Calculated properties

Formula & Space group & Case & Theory & Result \\
\hline
orthorhombic Ir2 Mg3 P2 & #63 & - & r2SCAN & convex hull distance ΔE$_{hull}$ 42 meV/atom; cohesive energy 4.39 eV/atom; N(E$_{F}$) 0.26 per eV per atom; band-structure Sommerfeld coefficient γ$_{band}$ 4.27 mJ/(mol K²); density ρ 7.56 g/cc; formation energy with SOC -0.649 eV/atom \\
tetragonal Al1 Cu2 Mg1 Se4 & #121 & - & r2SCAN & convex hull distance ΔE$_{hull}$ 33 meV/atom; cohesive energy 3.67 eV/atom; N(E$_{F}$) 0.66 per eV per atom; band-structure Sommerfeld coefficient γ$_{band}$ 12.32 mJ/(mol K²); density ρ 4.56 g/cc \\
BaAg4Ga2 & Cmmm & - & r2SCAN & convex hull distance ΔE$_{hull}$ 25 meV/atom; cohesive energy 2.97 eV/atom; N(E$_{F}$) 0.37 per eV per atom; band-structure Sommerfeld coefficient γ$_{band}$ 6.02 mJ/(mol K²); density ρ 7.73 g/cc \\
trigonal C2 Hf1 V2 & #156 & using the HfTi$_{2}$C$_{2}$ cell parameters & PBEsol+DMFT & electronic specific heat coefficient 16.130 mJ/(mol K²) \\
AlB2-type YB$_{2}$ & - & - & r²SCAN, quasi-harmonic to first order, at constant pressure, with the electrons' part, if any & r2SCAN-calculated heat capacity Cp at room temperature 55.5 J/(mol K) \\
cubic N1 V4 & #221 & - & PBEsol+DMFT & electronic specific heat coefficient 20.385 mJ/(mol K²) \\
MgZrPdAg & F-43m & - & r2SCAN & lowest zone-center optical phonon frequency (negative if imaginary) 79.19 cm^-1; linear CTE α$_{avg}$ (300 K) 12.68 ppm/K; Gruneisen gamma at room temperature 1.974; C$_{p}$ at room temperature 99.40 J/(mol K); entropy at 298.15 K 158.76 J/(mol K) \\
tetragonal Pd1 Y3 Zn2 & #123 & - & PBEsol+DMFT & electronic specific heat coefficient 9.408 mJ/(mol K²) \\